Compound & Method & Energy per unit interface area [J/m2] \\
\hline
Ti3Au/ZnO (10-10) contact & r²SCAN & -3.20 \\